First-principles data

| Compound | Space group | System | Theory | Remark | Result |
|---|---|---|---|---|---|
| Y3GaS2 | Immm, No. 71 | - | r2SCAN meta-GGA | - | mean Bader atomic volume of yttrium 15.9 Å3; mean Bader atomic volume of gallium 33.0 Å3; mean Bader atomic volume of sulfur 27.7 Å3 |
| Fe3Rh4Ga | P4/mmm | - | r2SCAN meta-GGA | - | Fe 3d contribution to N(EF) in states per eV per Fe atom 1.15; Rh 4d contribution to N(EF) in states per eV per Rh atom 0.30; Ga 4s contribution to N(EF) in states per eV per Ga atom 0.030; Ga 4p contribution to N(EF) in states per eV per Ga atom 0.15 |
| Sr3Ga3Ge2TaO14 | P321, No. 150 | positive charge carriers (holes) | HSE06 + spin-orbit coupling | - | 900 K Seebeck coefficient when doped to 1e+18 carriers per cubic centimeter 822 μV/K; 900 K Seebeck coefficient when doped to 1e+19 carriers per cubic centimeter 624 μV/K; 900 K Seebeck coefficient when doped to 1e+20 carriers per cubic centimeter 425 μV/K; 900 K Seebeck coefficient when doped to 1e+21 carriers per cubic centimeter 225 μV/K |
| BaGaIrO6 | P312, No. 149 | - | r2SCAN meta-GGA | - | highest phonon frequency ω_max 747 cm⁻¹ |
| Pd23SiIn8 | I-4m2 | - | HSE12s | - | DOS near EF (about ±0.4 eV) 0.283 states/eV per atom |
| VFe14Si | Cmmm, No. 65 | - | r2SCAN meta-GGA | - | average QTAIM charge of V 0.89 e; average QTAIM charge of Fe -0.03 e; average QTAIM charge of Si -0.46 e |
| stannite-type copper magnesium tin sulfide | - | Mg_Sn, under the most favorable growth conditions for the defect | r²SCAN with HSE06 band edges | further charges may be stable | defect formation energy at the valence band maximum (q = 0) 2.68 eV; defect formation energy at the valence band maximum (q = -1) 2.76 eV; defect formation energy at the valence band maximum (q = -2) 3.29 eV |
| HfTaCu | P4/nmm, No. 129 | - | HSE06 hybrid DFT | - | lowest zone-centre optic mode frequency (negative when imaginary) 70.77 cm⁻¹ |
| CoC6N6H3 | P-31m | - | r2SCAN meta-GGA | - | E(VB) − E(VB−1) 0.00 eV |
| V2Cr4Ge3C3 | C2/c, No. 15 | - | r2SCAN meta-GGA | - | total magnetic moment per atom 0.00 μB per atom |
| Ra2OI2 | Ibam, No. 72 | - | r²SCAN+rVV10 | - | hull distance 0.0 meV/atom; atomisation energy per atom 4.22 eV per atom; crystallographic density Dx 6.29 g/cm³; ΔHf (incl. SOC) -2.385 eV per atom |
| Ba3Sb2P | P-62m | electrons | HSE06 + spin-orbit coupling | - | peak thermoelectric power factor per relaxation time at room temperature 16 ×10¹⁰ W/(m K² s); peak thermoelectric power factor per relaxation time at 600 K 43 ×10¹⁰ W/(m K² s); peak thermoelectric power factor per relaxation time at 900 K 65 ×10¹⁰ W/(m K² s) |
| La3RuPt2Sn3 | P-62m | - | r2SCAN meta-GGA | - | resistivity–mean free path product along the worst axis 23.8 ×10⁻¹⁶ Ω m² |
| TiVMoN3 | P-6, No. 174 | - | r2SCAN meta-GGA | - | crystallographic density Dx 6.59 g/cm³; formation energy with respect to competing phases 71 meV/atom; atomisation energy per atom 6.11 eV per atom; DOS at the Fermi level 0.20 per eV per atom |
| BaMg5As4 | P-3m1, No. 164 | O_As, Wyckoff 2d, x = 1/3, y = 2/3, z = 0.39 | r²SCAN with HSE06 band edges | - | (1+/0) defect level above the top of the valence band 1.37 eV; (1+/0) defect level below the bottom of the conduction band 0.02 eV |
| Mn8Co10NiPd | I4/mmm, No. 139 | external pressure of 7.5 GPa | PBEsol+DMFT | - | largest long-lived d-shell local moment in the paramagnetic state 2.983 Bohr magnetons; maximum short-time (τ = 0) d-shell moment 3.281 Bohr magnetons |
| LaZn | Pmma, No. 51 | - | r2SCAN meta-GGA | - | absorptive part of the interband relative permittivity at 3 eV 8.1; absorptive part of the interband relative permittivity at 5 eV 6.9 |
| niccolite (nickel arsenide) | - | - | r2SCAN meta-GGA | - | position of the reflectivity dip 400 nm; reflectivity at the dip wavelength 31 % |
| IrSbTe | P213, No. 198 | O_Te, under the most favorable growth conditions for the defect | r²SCAN with HSE06 band edges | - | defect formation energy at the valence band maximum (q = 0) 2.36 eV |
| Na2ZnHf2Se6 | C2/m, No. 12 | - | r²SCAN+rVV10 | - | electric field gradient Vzz at Na -0.24 ×10²¹ V/m²; EFG asymmetry parameter η at the Na site 0.46; Na quadrupolar coupling magnitude 0.605 MHz; maximum sodium nuclear quadrupole resonance (NQR) frequency 0.313 MHz; electric field gradient Vzz at Zn -2.60 ×10²¹ V/m²; EFG asymmetry parameter η at the Zn site 0.13 |
| ScAg4 | I4/mmm, No. 139 | - | r2SCAN meta-GGA | - | Sc 3d contribution to N(EF) in states per eV per Sc atom 0.66; Ag 4d contribution to N(EF) in states per eV per Ag atom 0.030 |
| Co2GaAl | P4/mmm, No. 123 | (001) surface, outermost layer half a layer of Co, subsurface GaAl | r2SCAN meta-GGA | - | surface relaxation Δz of the outer Co atoms (relative to the slab center, outward positive) -0.06 Å |
| TaN(11-20) (P-62m) on a Sb(0001) (R-3m) substrate | - | - | r²SCAN+rVV10 | - | smallest cross-interface atomic separation 2.19 Å |
| HfNi6Ga | P4/mmm, No. 123 | - | DFT (PBEsol) | - | lowest zone-centre optic mode frequency (negative when imaginary) 125.3 cm⁻¹; basal-plane resistivity due to electron-phonon scattering at room temperature 18.93 uOhm cm; c-axis electron-phonon resistivity at room temperature 18.21 uOhm cm; λ 0.121; electronic MFP λe (T = 300 K) 12.67 nm |
| HfNb | P21/m, No. 11 | - | r2SCAN meta-GGA | - | cell volume per atom 20.1 Å³/atom |
| monolayer TiS3 on HfN(100) | - | - | r²SCAN+rVV10 with HSE06 band edges | the sheet didn't stay whole; this method failed a lab check: a barrier's change between two contacts, against spectra | n-type Schottky barrier 0.098 eV; p-type Schottky barrier 1.018 eV |
| Zr2NiGa3 | Cm | - | r2SCAN meta-GGA | - | free-carrier plasma frequency 3.29 eV; Fermi velocity vF (rms) 3.90 ×10⁵ m/s; ρ0 × λ 18.3 ×10⁻¹⁶ Ω m²; smallest intraband plasma frequency 2.92 eV; maximum Drude plasma frequency 3.86 eV; product of resistivity and electron mean free path along the most favourable axis 13.6 ×10⁻¹⁶ Ω m² |
| CsP15 | P-1 | - | r²SCAN+rVV10 shifted to the HSE06 gap | - | 589 nm refractive index along an indicatrix axis inclined at 50° to a 2.79; index of refraction at 589 nm for light polarized 35° from the c-axis 2.97; RI at 589 nm (vibration direction 45° from b) 3.39 |
| Ag2CdGeS4 | Pmn21, No. 31 | - | r²SCAN, harmonic | - | min ω_opt(Γ) (r2SCAN, < 0 if imaginary) 29 cm⁻¹; r2SCAN wavenumber of the highest optical mode at Γ excluding the non-analytical term 385 cm⁻¹; r2SCAN frequency of the softest cell-doubling mode (imaginary shown as negative) 26 cm⁻¹; r2SCAN most negative phonon frequency (0 if no imaginary modes) 0 cm⁻¹; upper limit of the r2SCAN phonon spectrum 403 cm⁻¹; average phonon frequency (r2SCAN) 180 cm⁻¹ |
| ScSbTe3 | Pnma | electrons | HSE06 + spin-orbit coupling | - | 300 K Seebeck coefficient when doped to 1e+18 carriers per cubic centimeter -508 μV/K; 300 K Seebeck coefficient when doped to 1e+19 carriers per cubic centimeter -311 μV/K; 300 K Seebeck coefficient when doped to 1e+20 carriers per cubic centimeter -127 μV/K |
| Zn2CdS3 | Cmc21, No. 36 | - | r2SCAN meta-GGA | - | lowest zone-centre optic mode frequency (negative when imaginary) 56.90 cm⁻¹ |
| Re2N | P63/mmc, No. 194 | - | r2SCAN meta-GGA | - | lightness (L*) 79; CIE a* 0.00; CIELAB yellow-blue coordinate b* 3; CIELAB chroma C* 3 |